r2SCAN, of the electrons alone, at long wavelengths run on Sr2Ta2O7 (Cmcm) finished: double refraction = 0.081, refr. index = 2.031
r2SCAN, of the electrons alone, at long wavelengths run on Tl3TaO4 (#44) finished: double refraction = 0.028, refr. index = 2.141
HSE06, of the electrons alone, at long wavelengths run on LuZn3P3 (#194) finished: double refraction = 0.016, refr. index = 3.258
r2SCANh, of the electrons alone, at long wavelengths run on LiCdBO3 (lithium cadmium borate) (#2) finished: double refraction = 0.087, refr. index = 1.735
HSE06, of the electrons alone, at long wavelengths run on MgPt3O6 (Cmmm) finished: double refraction = 0.476, refr. index = 2.738
r2SCAN, of the electrons alone, at long wavelengths run on MgCdSi2P4 (#82) finished: double refraction = 0.011, refr. index = 2.940
HSE06, of the electrons alone, at long wavelengths run on Ti2Si2O7 (#12) finished: double refraction = 0.071, refr. index = 1.844
HSEsol, of the electrons alone, at long wavelengths run on BaSrO2 (R-3m) finished: double refraction = 0.002, refr. index = 1.899
HSE06, of the electrons alone, at long wavelengths run on α-bismuth niobate finished: double refraction = 0.056, refr. index = 2.251
HSE06, of the electrons alone, at long wavelengths run on ScNb3O6 (#155) finished: double refraction = 1.157, refr. index = 2.936
r2SCAN, of the electrons alone, at long wavelengths run on Mg2CdS3 (#36) finished: double refraction = 0.023, refr. index = 2.056
r2SCAN, of the electrons alone, at long wavelengths run on GeS2 (germanium disulfide) (#137) finished: double refraction = 0.152, refr. index = 2.332 [experiment: GeS2 (amorphous): refractive index 2.1635 (at 532 nm)]
r2SCAN, of the electrons alone, at long wavelengths run on Ba3SrZr4O12 (P42/nmc) finished: double refraction = 0.012, refr. index = 2.105
r2SCAN, of the electrons alone, at long wavelengths run on alpha-lithium aluminate (#166) finished: double refraction = 0.048, refr. index = 1.705 [experiment: LiAlO2 (phase not stated): refractive index 1.6038 (at 589 nm, least principal value)]
HSE06, of the electrons alone, at long wavelengths run on BiGaO3 (R3c) finished: double refraction = 0.050, refr. index = 2.259
HSE06, of the electrons alone, at long wavelengths run on Ba3ZnO4 (#167) finished: double refraction = 0.035, refr. index = 1.935
r2SCANh, of the electrons alone, at long wavelengths run on Li3Nb7O19 (#176) finished: double refraction = 0.053, refr. index = 2.321
r2SCAN, of the electrons alone, at long wavelengths run on TaV3O10 (P4/n) finished: double refraction = 0.392, refr. index = 2.347
HSE06, of the electrons alone, at long wavelengths run on hexagonal perovskite Ba5Ta4O15 finished: double refraction = 0.103, refr. index = 2.042